When inverse perovskite Ti₃InN (+4.5% uniaxial strain along [001], other dimensions held) is calculated with MACE-MPA-0 (machine-learned potential), the energy relative to the unstrained cell is 17.53 meV/atom and the uniaxial stress, positive in tension is 8.117 GPa.
When BaZrN₂ (P4/nmm) (+3% uniaxial strain along [001], other dimensions held) is calculated with PET-OMAD-S (machine-learned potential), the energy relative to the unstrained cell is 5.786 meV/atom and the uniaxial stress, positive in tension is 3.326 GPa.
We ran PET-OMAD-S (machine-learned potential) on Hf₆CNO (P312) (-1.5% uniaxial strain along [1-100]) and found that its energy relative to the unstrained cell is 2.770 meV/atom and its uniaxial stress, positive in tension is -3.885 GPa.
When CaF2-type NiSi₂ (+3% uniaxial strain along [110]) is calculated with GFN1-xTB (tight binding), the energy relative to the unstrained cell is 0.554 meV/atom and the uniaxial stress, positive in tension is 0.474 GPa.
When CaO₂ (Pna2₁) (-1% biaxial strain in the (001) plane) is calculated with vdW-DF-cx, the energy relative to the unstrained cell is 1.434 meV/atom and the mean in-plane stress, positive in tension is -1.647 GPa.
When tetradymite-type Bi₂Te₂Se (R3̄m) (+1.5% uniaxial strain along [11-20]) is calculated with GFN1-xTB (tight binding), the energy relative to the unstrained cell is 0.654 meV/atom and the uniaxial stress, positive in tension is 0.471 GPa.
We ran PBEsol on InBN₂ (P4̄m2) (-1.5% uniaxial strain along [001]) and found that its energy relative to the unstrained cell is 2.317 meV/atom and its uniaxial stress, positive in tension is -4.777 GPa.
When K2AgCl (Cmcm) (+6.75% shear strain between [001] and [100]) is calculated with r²SCAN, the energy relative to the unstrained cell is 5.925 meV/atom and the shear stress is 0.830 GPa.
When PbSi3CGe3 (Pmm2) (+3.6% biaxial strain in the (100) plane) is calculated with PET-MAD-S 1.6 (machine-learned potential), the energy relative to the unstrained cell is 26.58 meV/atom and the mean in-plane stress, positive in tension is 5.567 GPa.
We ran PET-MAD-S 1.6 (machine-learned potential) on Ga3BP4 (R3m) (+1% uniaxial strain along [0001]) and found that its energy relative to the unstrained cell is 1.150 meV/atom and its uniaxial stress, positive in tension is 2.043 GPa.
We ran PET-OMat-S (machine-learned potential) on c-Zr₃N₄ (I4̄3d) (+2% biaxial strain in the (001) plane, other dimensions held) and found that its energy relative to the unstrained cell is 10.74 meV/atom and its mean in-plane stress, positive in tension is 6.797 GPa.
We ran PET-MAD-S 1.6+D3(BJ) (machine-learned potential) on HgBe₃S₃Se (R3m) (-1% uniaxial strain along [11-20]) and found that its energy relative to the unstrained cell is 0.604 meV/atom and its uniaxial stress, positive in tension is -1.130 GPa.
When GeAsSe (Pnna) (+1.5% biaxial strain in the (001) plane) is calculated with r2SCAN+D3(BJ), the energy relative to the unstrained cell is 3.448 meV/atom and the mean in-plane stress, positive in tension is 1.400 GPa.
We ran rev-vdW-DF2 on PbBi₂Te₂Se₂ (P2/m) (+3% uniaxial strain along [100], other dimensions held) and found that its energy relative to the unstrained cell is 5.865 meV/atom and its uniaxial stress, positive in tension is 1.927 GPa.
We ran MACE-MPA-0 (machine-learned potential) on Ru₃RhSn₈ (P422) (-1% biaxial strain in the (100) plane) and found that its energy relative to the unstrained cell is 2.750 meV/atom and its mean in-plane stress, positive in tension is -2.247 GPa.
We ran r²SCAN on CdHg₂S₂Se (R3m) (-1.5% biaxial strain in the (0001) plane) and found that its energy relative to the unstrained cell is 3.588 meV/atom and its mean in-plane stress, positive in tension is -1.352 GPa.